Simulation summary

* ScHfN$_2$ (space group I4$_1$/amd): Ziman's formula (on r2SCAN's electron-phonon coupling, with PBEsol's spin-orbit correction) relative increase in electron-phonon resistivity with temperature at 300 K in r²SCAN (spin-orbit correction included, if any) 0.476 % per K